DFT results

At the revPBE level, GdAl$_{2}$ intermetallic (#227) shows a cell volume V of 505.2 Å³, a number of atoms in the cell of 24 and a volume per atom of 21.05 Å³.
According to PET-OMat-S (machine-learned potential), omega-niobium metal has a cell volume of 56.13 Å³, a number of atoms in the cell of 3 and a volume per atom of 18.71 Å³.